First-principles data

compound & symmetry & method & result \\
\hline
ZnGa$_{2}$SnO$_{6}$ & P-3m1 & r²SCAN+D3(BJ)-ATM & unit cell volume 116.4 Å³; number of atoms in the cell 10; volume per atom 11.64 Å³ \\
Ba$_{2}$VO$_{3}$N & Pnma & DFT (r2SCAN) & cell volume V 486.9 Å³; number of atoms in the cell 28; volume per atom 17.39 Å³ \\
AgLiClBr & P3m1 & DFT (PBEsol) & unit cell volume 99.07 Å³; number of formula units Z 1; volume per atom 24.77 Å³ \\
TlNb$_{3}$O$_{8}$ & P2$_{1}$/m & DFT (r2SCAN) & volume of the conventional unit cell (24 atoms) 384.2 Å³; volume per atom 16.01 Å³ \\
Sr$_{2}$Au$_{4}$In$_{3}$ & Cmce & DFT (r2SCAN) & unit cell volume 870.8 Å³; number of atoms in the cell 36 \\
B20 RuGe & P213 & vdW-DF-cx & unit cell volume 113.2 Å³; number of atoms in the cell 8 \\
triclinic C₁₀H₁₂Cl₂AuN₄O₂ & P-1 & r²SCAN+D3(BJ) & conventional cell volume 320.1 Å³; number of formula units Z 1 \\
Ir2PdNi & R-3m & DFT (PBEsol) & unit-cell volume (hexagonal axes) 160.1 Å³; number of formula units Z 3 \\
BiSbI$_{6}$ & R3 & PBE+D3(BJ) & cell volume (hexagonal axes, Z = 3) 989.3 Å³ \\
ZnIn$_{2}$S$_{4}$ & P6$_{3}$mc & PBE+D3(BJ) & volume of the unit cell (14 atoms) 318.0 Å³ \\
Ti$_{3}$Pt$_{3}$SnSi$_{2}$ & Imm2 & BEEF-vdW & unit cell volume 328.0 Å³; number of formula units Z 2 \\
Sr$_{2}$Ru$_{4}$Ge$_{2}$AsP & Amm2 & r²SCAN+SOC & conventional cell volume 377.3 Å³; number of formula units Z 2 \\
Si2Ge & P63/mmc & DFT (PBEsol) & volume of the conventional unit cell (Z = 2) 95.17 Å³ \\
palmierite-type Sr$_{3}$(PO$_{4}$)$_{2}$ & - & DFT (r2SCAN) & conventional cell volume (hexagonal axes) 498.8 Å³; number of formula units Z 3; volume per atom 12.79 Å³ \\
Mg$_{5}$ZnSTe$_{5}$ & P3m1 & DFT-LDA & volume of the unit cell (12 atoms) 361.8 Å³ \\
Y$_{2}$MnRhO$_{6}$ & P2$_{1}$/c & DFT (PBE) & unit-cell volume (Z = 2) 228.8 Å³ \\